First-principles data

| formula | space group | functional | result |
|---|---|---|---|
| rhombohedral nickel(II) carbonate (NiCO3) | R-3c | r²SCAN+U | elastic constant C11 311 GPa; elastic constant C12 107 GPa; elastic constant C13 87.5 GPa; elastic constant C33 178 GPa; elastic constant C44 67.2 GPa; elastic constant C14 22.5 GPa |
| LiCuO | I4/mmm | BSE on r²SCAN | O K-edge linear dichroism 1.37 Mb; BSE depth of the lowest-energy O K-edge XAS peak below the CBM 0.3 eV |